First-principles data

Task: estimate the r2SCAN result for La2N2Te2Zr (I4/mmm).
Answer: bulk/shear modulus ratio 1.32, longitudinal sound velocity 4.40 km/s, shear wave velocity 2.70 km/s, average elastic wave velocity v_m 2.98 km/s, T_D 312 K and minimum lattice thermal conductivity 0.67 W m⁻¹ K⁻¹

Task: estimate the r2SCAN+rVV10 result for C14H18Cl2N6O6Pd (P-1).
Answer: bulk/shear modulus ratio 2.54, longitudinal sound velocity 3.27 km/s, shear wave velocity 1.66 km/s, average elastic wave velocity v_m 1.86 km/s, T_D 256 K and minimum lattice thermal conductivity 0.78 W m⁻¹ K⁻¹

Q: What does r2SCAN give for PdSiV6 (Pm-3) (remark: metallic, and in good metals electrons carry most of the heat)?
A: The bulk/shear modulus ratio is 2.24, the longitudinal sound velocity is 6.90 km/s, the shear wave velocity is 3.65 km/s, the average elastic wave velocity v_m is 4.08 km/s, the T_D is 513 K and the minimum lattice thermal conductivity is 1.4 W m⁻¹ K⁻¹.

Q: What does r2SCAN give for S4SbSc5 (Immm) (remark: metallic, and in good metals electrons carry most of the heat)?
A: The bulk/shear modulus ratio is 1.75, the longitudinal sound velocity is 6.38 km/s, the shear wave velocity is 3.63 km/s, the average elastic wave velocity v_m is 4.04 km/s, the T_D is 449 K and the minimum lattice thermal conductivity is 1.1 W m⁻¹ K⁻¹.

Task: estimate the r2SCAN result for TiNbAuAl (Pmmm) (remark: metallic, and in good metals electrons carry most of the heat).
Answer: bulk/shear modulus ratio 3.07, longitudinal sound velocity 4.91 km/s, shear wave velocity 2.34 km/s, average elastic wave velocity v_m 2.63 km/s, T_D 307 K and minimum lattice thermal conductivity 0.82 W m⁻¹ K⁻¹

Q: What does r2SCAN give for Mn5V4W (P4/mmm) (remark: metallic, and in good metals electrons carry most of the heat)?
A: The bulk/shear modulus ratio is 1.31, the longitudinal sound velocity is 5.05 km/s, the shear wave velocity is 3.10 km/s, the average elastic wave velocity v_m is 3.42 km/s, the T_D is 431 K and the minimum lattice thermal conductivity is 1.1 W m⁻¹ K⁻¹.

Q: What does r2SCAN+U give for CrO6WY (P-31c)?
A: The bulk/shear modulus ratio is 2.20, the longitudinal sound velocity is 6.47 km/s, the shear wave velocity is 3.44 km/s, the average elastic wave velocity v_m is 3.85 km/s, the T_D is 498 K and the minimum lattice thermal conductivity is 1.4 W m⁻¹ K⁻¹.

Q: What does r2SCAN give for CaPtSn2 (Cmcm) (remark: metallic, and in good metals electrons carry most of the heat)?
A: The bulk/shear modulus ratio is 2.56, the longitudinal sound velocity is 3.60 km/s, the shear wave velocity is 1.83 km/s, the average elastic wave velocity v_m is 2.05 km/s, the T_D is 214 K and the minimum lattice thermal conductivity is 0.50 W m⁻¹ K⁻¹.

Q: What does r2SCAN give for InNi4Zn (C2/m) (remark: metallic, and in good metals electrons carry most of the heat)?
A: The bulk/shear modulus ratio is 3.25, the longitudinal sound velocity is 5.06 km/s, the shear wave velocity is 2.36 km/s, the average elastic wave velocity v_m is 2.66 km/s, the T_D is 343 K and the minimum lattice thermal conductivity is 1.0 W m⁻¹ K⁻¹.

Q: What does r2SCAN give for Co2RhV (P4/mmm) (remark: metallic, and in good metals electrons carry most of the heat)?
A: The bulk/shear modulus ratio is 1.80, the longitudinal sound velocity is 6.21 km/s, the shear wave velocity is 3.51 km/s, the average elastic wave velocity v_m is 3.90 km/s, the T_D is 506 K and the minimum lattice thermal conductivity is 1.4 W m⁻¹ K⁻¹.